{"compound": "Cs3NdPm2Te6", "space_group": "C2/m", "method": "r²SCAN+rVV10", "formation energy [eV per atom]": -1.69}
{"compound": "CaYAs2", "space_group": "R-3m", "method": "r²SCAN", "formation energy [eV per atom]": -1.41}
{"compound": "GaMoO3", "space_group": "R-3", "method": "HSE", "formation energy [eV per atom]": -1.67}
{"compound": "KLiS", "space_group": "P-6m2", "method": "r²SCAN", "formation energy [eV per atom]": -1.37}
{"compound": "Y2TaNbSi2", "space_group": "P-4m2", "method": "GGA-PBEsol", "formation energy [eV per atom]": -0.67}
{"compound": "MgHgZnS3", "space_group": "Imm2", "method": "LDA", "remark": "doubtful: it includes the strain energy of another functional's geometry", "formation energy [eV per atom]": -0.86}
{"compound": "Ca2NpHfN4", "space_group": "P2/m", "method": "r²SCAN", "formation energy [eV per atom]": -1.65}
{"compound": "SrGdAgTe3", "space_group": "Cmcm", "method": "r²SCAN+rVV10", "formation energy [eV per atom]": -1.41}
{"compound": "Sr5CaAg4Zn2", "space_group": "C2/m", "method": "BEEF-vdW", "remark": "doubtful: it includes the strain energy of another functional's geometry", "formation energy [eV per atom]": -0.27}
{"compound": "Ag2Sn2Si3P6", "space_group": "I-42m", "method": "r²SCAN", "formation energy [eV per atom]": -0.14}
{"compound": "CsCdNpTe3", "space_group": "Cmcm", "method": "r²SCAN+rVV10", "formation energy [eV per atom]": -1.17}
{"compound": "Ru3Ni2", "space_group": "R-3m", "method": "r²SCAN", "formation energy [eV per atom]": 0.16}
{"compound": "Ag3TaTe4", "space_group": "P-43m", "method": "r²SCAN+rVV10", "formation energy [eV per atom]": -0.21}
{"compound": "BaMgRhAl2", "space_group": "P4/mmm", "method": "r²SCAN", "formation energy [eV per atom]": -0.51}
{"compound": "Cs2OsCl5F", "space_group": "I4mm", "method": "r²SCAN+rVV10", "formation energy [eV per atom]": -1.72}
{"compound": "Cs2TlGa3F12", "space_group": "R-3m", "method": "r²SCAN", "formation energy [eV per atom]": -2.90}
{"compound": "ScTi2Pd2In3", "space_group": "Amm2", "method": "r²SCAN", "formation energy [eV per atom]": -0.54}
{"compound": "KBa2IO6", "space_group": "R-3", "method": "r²SCAN", "formation energy [eV per atom]": -1.94}
{"compound": "Y8C2Se3S", "space_group": "C2/m", "method": "PET-OMAD-S (machine-learned potential)", "formation energy [eV per atom]": -1.26}
{"compound": "La2MnNi2", "space_group": "Immm", "method": "r²SCAN", "formation energy [eV per atom]": -0.19}
{"compound": "Na4GeSe4·14H2O", "space_group": "C2", "method": "r²SCAN+rVV10", "formation energy [eV per atom]": -1.08}
{"compound": "Sr2As6O11", "space_group": "P1", "method": "r²SCAN", "formation energy [eV per atom]": -1.78}
{"compound": "Cd3HgZn2Te6", "space_group": "P3m1", "method": "GGA-PBEsol", "formation energy [eV per atom]": -0.33}
{"compound": "C16H18RuS2", "space_group": "P-1", "method": "r²SCAN+rVV10", "formation energy [eV per atom]": -0.06}